When double perovskite NaLaFeWO6 is calculated with r²SCAN+U, the spontaneous polarisation is 10.3 μC/cm² and the switching barrier upper bound is 4.3 meV/atom. When YSc4S6 (#63) is calculated with DFT-r2SCAN, the plasma frequency is 3.22 eV, the rms Fermi velocity is 4.75 ×10⁵ m/s, the resistivity times mean free path is 23.8 ×10⁻¹⁶ Ω m², the lowest plasma frequency is 1.02 eV, the highest plasma frequency is 3.97 eV and the resistivity times mean free path along best axis is 15.9 ×10⁻¹⁶ Ω m². We ran AMSET without the carriers' screening of phonons (r²SCAN's bands fitted to HSE06's, with spin-orbit coupling) on BiAsTe3 (P21/m) and found that its share of polar phonons in the pure crystal's scattering of electrons at 900 K is 92 %, its ratio of the best axis's peak power factor with electrons at 900 K by AMSET to the worst axis's at that doping is 3.8, its peak power factor with electrons at 900 K by AMSET along the best axis is 20.1 μW/(cm K²), its conductivity with 10¹⁹ electrons per cm³ at 900 K by AMSET is 90 S/cm and its mobility with 10¹⁹ electrons per cm³ at 900 K by AMSET is 18 cm²/(V s). We ran DFT-HSE06 on C20H22CuN4O8 (#2) and found that its computed band gap is 3.31 eV. We ran r²SCAN+rVV10 on NaCaAcBr6 (#163) and found that its quadrupole coupling size (Br) is 65.7 MHz and its highest NQR line (Br) is 33.7 MHz. We ran r²SCAN with HSE06 band edges on As_{Se} in Nb2Pd3Se8 (#55) (4g (0.03, 0.84, 0)) and found that its zero phonon line (electron capture at charge 0) is 0.58 eV, its relaxation energy (electron capture at charge 0) is 0.08 eV, its emission peak if radiative (electron capture at charge 0) is 0.49 eV and its emission width at 300 K (electron capture at charge 0) is 0.16 eV. We ran DFT-r2SCAN on Hf2Cr3Al (#166) and found that its largest spin moment within a sphere is 2.69 μB. When Ga2Al4N3As3 (#156) (ε_[1-100] = +0.8%, uniaxial) is calculated with DFT-PBEsol, the volume is 16.2 Å³ per atom. We ran DFT-r2SCAN on Cu2ZnO4 (#88) and found that its quadrupole coupling size (Zn) is 15.5 MHz, its highest NQR line (Zn) is 4.64 MHz, its field gradient Vzz (O) is -10.9 ×10²¹ V/m², its field gradient's asymmetry (O) is 0.52, its quadrupole coupling size (O) is 6.76 MHz and its highest NQR line (O) is 1.94 MHz. When C6H3ClN2O5 (#4) is calculated with r²SCAN+rVV10, the hole mass (along b) is 0.84 m_e and the hole mass (along [101]) is 3.1 m_e. We ran PET-OMat-S (machine-learned potential) on NbNi2 (#71) and found that its lowest optical phonon at the zone centre (negative if imaginary) is 172.8 cm⁻¹. When interstitial F in ZnPtF6 (R-3) is calculated with r²SCAN with HSE06 band edges (remark: further charges may be stable), the unpaired electrons (charge 0) is 1 and the unpaired electrons (charge -1) is 0.00. We ran DFT-r2SCAN on Pt2AgB (#164) and found that its elastic constant C13 is 159.4 GPa, its elastic constant C33 is 203.3 GPa, its elastic constant C44 is 61.74 GPa, its Drude plasma energy (mean over directions) is 5.275 eV, its Drude plasma energy (in the basal plane) is 4.875 eV and its Drude plasma energy (along c) is 5.995 eV. When CuBO2 (I-42d) is calculated with DFT-HSE06, the computed band gap is 2.90 eV. When Ba3DyInS6 (#167) is calculated with DFT-HSE06 (remark: 4f levels left out), the computed band gap is 3.47 eV. When TiGeVO6 (#102) is calculated with r²SCAN+U, the electron mass (in the ab plane) is 8.3 m_e. When the Ge_{Zr}–Sr_{Zr} complex in monoclinic ZrO2 (#14) is calculated with PBE0 (remark: the host may rearrange around Ge_Zr–Sr_Zr(0)), the transition level above valence band (0/-2) is 1.96 eV. When Ag2ZnSnSTe3 (#8) (ε_biax = -1% in the (001) plane) is calculated with DFT-PBEsol, the reflectance at 589 nm is 29.76 %, the refractive index at 589 nm is 3.178, the extinction coefficient at 589 nm is 0.802, the refractive index at 193 nm is 1.453 and the extinction coefficient at 193 nm is 2.080. We ran r²SCAN+rVV10 with HSE06 band edges on H_{i} in chalcopyrite CdSnP2 (#122) (remark: further charges may be stable) and found that its transition level above valence band (+1/-1) is 1.14 eV and its transition level below conduction band (+1/-1) is 0.06 eV. We ran r²SCAN+rVV10 on LaCuTe2 (#14) and found that its highest phonon frequency is 179 cm-1, its highest longitudinal phonon frequency at gamma is 179 cm-1, its mean phonon frequency is 104 cm-1, its Debye temperature of the mean phonon frequency is 200 K, its widest phonon gap is 0 cm-1 and its zero point energy is 19.4 meV/atom. When Ti2IrN (#166) is calculated with DFT-r2SCAN, the states at the Fermi level per eV per atom of its element (Ti 3d) is 0.86, the states at the Fermi level per eV per atom of its element (Ir 5d) is 0.68 and the states at the Fermi level per eV per atom of its element (N 2p) is 0.076. When N on O's site in delafossite CuGaO2 (R-3m) (in the growth that favours it most) is calculated with r²SCAN with HSE06 band edges, the formation energy with Fermi level in mid gap is 3.01 eV. We ran DFT-r2SCAN on LaCu4Al (#187) and found that its density is 7.14 g/cm³. We ran DFT-r2SCAN on ordered Mg2RhGe0.5Si0.5 (#187) and found that its field gradient Vzz (Ge) is 17.6 ×10²¹ V/m², its field gradient's asymmetry (Ge) is 0.00, its quadrupole coupling size (Ge) is 83.2 MHz, its highest NQR line (Ge) is 13.9 MHz, its field gradient Vzz (Si) is 6.68 ×10²¹ V/m² and its field gradient's asymmetry (Si) is 0.00.